Simulation summary

| compound | symmetry | functional | result |
|---|---|---|---|
| GaZn2MgSr | Imm2, orthorhombic | SOGGA11 | unit cell volume (Z = 2) 241.6 Å³ |
| CaCo2Si2N | I4/mmm | DFT (r2SCAN) | unit cell volume (12 atoms) 161.9 Å³; volume per atom 13.49 Å³ |
| Pd3NiY4Si2 | Cm, monoclinic | PET-OMat-S (machine-learned potential) | cell volume 395.6 Å³; number of atoms in the cell 20 |
| LN-type TiZnO3 | - | hybrid DFT (HSE06) | cell volume (hexagonal axes, 30 atoms) 306.9 Å³; volume per atom 10.23 Å³ |
| Mo4AlSe8 | F-43m, cubic | DFT (r2SCAN) | unit cell volume (52 atoms) 1077 Å³ |
| Na4SiO4 | Cmcm, orthorhombic | DFT (r2SCAN) | cell volume V (36 atoms) 456.5 Å³; volume per atom 12.68 Å³ |
| ScBi2S4Cl | C2/m | hybrid DFT (HSE06) | unit cell volume (16 atoms) 398.2 Å³ |
| PdSe | P42/m | PET-OMAD-S (machine-learned potential) | conventional cell volume (16 atoms) 311.2 Å³ |
| AgVHf | P4/nmm, tetragonal | r2SCAN+SOC | cell volume 103.5 Å³; number of formula units Z 2; volume per atom 17.25 Å³ |
| IrZrPtS5 | P2/m, monoclinic | r2SCAN+rVV10 | unit cell volume (80 atoms) 1560 Å³ |
| beta-CdTeO3 | - | B3LYP | cell volume V (80 atoms) 1297 Å³ |
| Pt3CdO6 | Cmmm, orthorhombic | DFT (r2SCAN) | unit cell volume 234.8 Å³; number of formula units Z 2 |
| W2Nb3TaHf2Si4 | Pm, monoclinic | PET-OMAD-S (machine-learned potential) | cell volume V 191.9 Å³; number of atoms in the cell 12 |
| NiScP | Pnma, orthorhombic | DFT-PBE | unit cell volume 167.9 Å³; number of atoms in the cell 12; volume per atom 13.99 Å³ |
| Li2AsBiO6 | R3, rhombohedral | AM05 | volume of the unit cell (hexagonal axes, 30 atoms) 341.6 Å³ |
| V5S6 | P-31c, trigonal | DFT (r2SCAN) | conventional cell volume 359.5 Å³; number of atoms in the cell 22 |
| HfCo3Rb2F12 | R-3m, rhombohedral | PBE+U | volume of the unit cell (hexagonal axes, Z = 3) 938.5 Å³; volume per atom 17.38 Å³ |
| Zn3P2 | Ia-3, cubic | PET-MAD-S 1.6+D3(BJ) (machine-learned potential) | cell volume 1429 Å³; number of formula units Z 16 |
| SiSn | P6_3mc, hexagonal | DFT-PBE | unit-cell volume 111.7 Å³; number of formula units Z 2 |
| Sc3ZnMgSbS8 | P2_1/m, monoclinic | hybrid DFT (HSE06) | cell volume (28 atoms) 612.6 Å³ |
| GaY4Mg3 | P4/mmm, tetragonal | DFT-PBEsol | volume of the unit cell 202.1 Å³; number of atoms in the cell 8 |
| TiHf2Se6 | R-3, rhombohedral | PBE+D3(BJ) | cell volume (hexagonal axes, 27 atoms) 621.6 Å³ |
| Cs2GeSe3 | C2/m, monoclinic | DFT (LDA) | unit cell volume 839.8 Å³; number of atoms in the cell 24 |
| Ba2BiTaO6 | R-3 | MACE-MPA-0 (machine-learned potential) | unit cell volume (hexagonal axes) 489.8 Å³; number of atoms in the cell 30; volume per atom 16.33 Å³ |
| L12 YPt3 | Pm-3m | DFT-PBEsol | cell volume V (Z = 1) 67.11 Å³; volume per atom 16.78 Å³ |
| FeZr2Hf4As2 | Amm2, orthorhombic | SOGGA | conventional cell volume (18 atoms) 327.7 Å³ |
| TiF2 | R3m | HSE06+D3 | unit cell volume (hexagonal axes, 9 atoms) 103.2 Å³; volume per atom 11.47 Å³ |
| HfGe2O6 | P-31m, trigonal | DFT-PBEsol | unit cell volume 93.33 Å³; number of atoms in the cell 9; volume per atom 10.37 Å³ |
| InBi | P4/mmm | DFT-PBEsol | unit cell volume (Z = 1) 57.25 Å³ |
| In3GaN4 | P-43m | DFT (LDA) | volume of the unit cell (8 atoms) 112.2 Å³ |
| SnAuRuEr | I-4m2, tetragonal | HSE12s | unit cell volume 152.4 Å³; number of atoms in the cell 8 |
| AgKTe | P6_3/mmc, hexagonal | HSEsol | unit cell volume (6 atoms) 186.2 Å³ |